## tetragonal Bi1 O1 S1 [I4/mmm, tetragonal]
HSE06 + SOC results
undoped Seebeck coefficient at 600 K in the density-of-states scattering model: -750 uV/K
undoped Seebeck coefficient at 900 K in the density-of-states scattering model: -506 uV/K

## monoclinic Ge1 In2 Se4 [C2/m, monoclinic]
r²SCAN + SOC results
remark: The undoped crystal's own electrons and holes change the coefficient by 10 μV/K or more up to 10¹⁹ per cm³ at 600 K and up to 10²⁰ at 900 K, and the second set's often at heavier doping and lower temperature too. Those values, of which some even have their sign reversed, hang on the gap, and on giving electrons and holes the same relaxation time. r2SCAN usually makes a gap too narrow. HSE06 gives these bands a gap of 0.56 eV
undoped Seebeck coefficient at room temperature in the density-of-states scattering model: -329 uV/K
undoped Seebeck coefficient at 600 K in the density-of-states scattering model: -146 uV/K
undoped Seebeck coefficient at 900 K in the density-of-states scattering model: -99 uV/K